Computed values

Calculations on Cu replacing Zr (Cu_Zr) in ferroelectric orthorhombic ZrO₂ with HSE06 (remark: further charges may be stable) yield a (3-/2-) defect level above the top of the valence band of 3.83 eV and a (3-/2-) defect level below the bottom of the conduction band of 1.68 eV.
With r2SCAN+rVV10, we obtain for Mg₂BN₂Br [C2/c] an enthalpy of formation of -1.29 eV per atom.
With r2SCAN+rVV10 with HSE06 band edges, we obtain for O replacing S (O_S) in 1T-ZrS₂ (in the growth that favours it most) an E_form (E_F at midgap) of 0.70 eV.
Calculations on CaCrP2O7 [P-1] with r2SCAN+U yield a minimum phosphorus–oxygen bond distance d_min of 1.50 Å, a minimum chromium–oxygen bond distance d_min of 2.02 Å and a minimum calcium–oxygen bond distance d_min of 2.31 Å.
Calculations on AgGaTe2 [Pna21] with r2SCAN+rVV10 yield a total magnetic moment per atom of 0.00 μB per atom.
With HSE06, we obtain for N on Se's site in Cd4SeS3 [R3m] (remark: further charges may be stable) an acceptor ionization energy (1-/0) of 0.42 eV and a (1-/0) defect level below the bottom of the conduction band of 1.29 eV.
Calculations on SrPtAl₁₁ [C2/m] with r2SCAN yield a Fermi-level density of states g(E_F) in the presence of SOC of 0.34 per eV per atom.
Calculations on a neutral Zn-on-Cd antisite defect (Zn_Cd) in CdZn₃O₄ [R3̄m] (32-atom cell, from the pure elements) with vdW-DF3-opt2 (remark: doubtful: it includes the strain energy of another functional's geometry) yield an E_form of -0.56 eV.
Calculations on Co₂AuGe₄ [R3̄m] with r2SCAN (remark: metallic, and in good metals electrons carry most of the heat) yield a B/G of 2.87, a longitudinal acoustic velocity of 4.59 km s⁻¹, a transverse wave speed c_T of 2.24 km s⁻¹, a mean sound speed of 2.52 km s⁻¹, a characteristic Debye temperature Θ of 301 K and a κ_ph,min of 0.82 W m⁻¹ K⁻¹.
With r2SCAN+rVV10 with HSE06 band edges, we obtain for cubic Ca(110) on an orthorhombic CaNb₂O₄(010) substrate, fit 2 (remark: this method failed a lab check: a barrier's change between two metals on one substrate) an n-type barrier height of 1.27 eV and a p-type barrier height of 0.819 eV.
Calculations on VMo₃ [Fm3̄m] with LDA yield a single-crystal elastic constant C44 of 90.53 GPa, a Poisson's ratio (Voigt–Reuss–Hill average) of 0.318, a longitudinal sound velocity v_l (polycrystalline) of 6.625 km s⁻¹, a transverse acoustic velocity v_T in polycrystalline form of 3.420 km s⁻¹ and a Debye temperature Θ_D from the average sound velocity of 467.8 K.
Calculations on conduction electrons in ZrSiSe [P4/nmm] with r2SCAN + spin-orbit coupling (remark: The undoped crystal's own electrons and holes change the coefficient by 10 μV/K or more up to 10²⁰ per cm³ at 300 K, up to 10²¹ at 600 K and up to 10²¹ at 900 K, and the second set's often at heavier doping and lower temperature too. Those values, of which some even have their sign reversed, hang on the overlap, and on giving electrons and holes the same relaxation time. r2SCAN can close a real gap. HSE06 gives these bands no gap) yield a thermoelectric power at 300 K and a carrier density of 1e+20 cm⁻³ of -17 μV K⁻¹ and a thermoelectric power at 300 K and a carrier density of 1e+21 cm⁻³ of -39 μV K⁻¹.